compound, method, remark, result
rhombohedral AlF3 (10-14) grown on cubic SrTiO3 (110), r2SCAN+rVV10 with HSE06 band edges, -, hole barrier from AlF3 into SrTiO3 -2.98 eV; electron barrier from SrTiO3 into AlF3 4.43 eV
cubic KMgF3 (100) grown on cubic Ba2MgWO6 (100), r2SCAN+rVV10 with HSE06 band edges, -, hole barrier from KMgF3 into Ba2MgWO6 -3.21 eV; electron barrier from Ba2MgWO6 into KMgF3 2.30 eV
trigonal Ge2Sb2Te5 (0001) grown on rhombohedral BaGeF6 (11-20), r2SCAN+rVV10 with HSE06 band edges, -, hole barrier from Ge2Sb2Te5 into BaGeF6 6.08 eV; electron barrier from BaGeF6 into Ge2Sb2Te5 -2.14 eV
P63mc BeO(10-10) on P42/nmc HgI2(001), r2SCAN+rVV10 with HSE06 band edges, -, hole barrier from BeO into HgI2 -1.72 eV; electron barrier from HgI2 into BeO 6.11 eV
"γ-AgI (110) grown on cubic Si (110), lattice match 3", r2SCAN+rVV10 with HSE06 band edges, -, hole barrier from AgI into Si -0.688 eV; electron barrier from Si into AgI 0.473 eV
"rhombohedral RbNdS2 (10-11) grown on tetragonal La2O2Te (102), lattice match 2", r2SCAN+rVV10 with HSE06 band edges, 4f levels left out, hole barrier from RbNdS2 into La2O2Te -1.31 eV; electron barrier from La2O2Te into RbNdS2 -0.855 eV
tetragonal InGaSb2 (100) [zincblende (110)] grown on wurtz-stannite AgCd2GaS4 (100), r2SCAN+rVV10 with HSE06 band edges, -, hole barrier from InGaSb2 into AgCd2GaS4 1.46 eV; electron barrier from AgCd2GaS4 into InGaSb2 -0.66 eV
zinc-blende BeTe (110) grown on tetragonal CdSiAs2 (110), HSE, not checked against measurements, hole barrier from BeTe into CdSiAs2 -0.04 eV; electron barrier from CdSiAs2 into BeTe 0.88 eV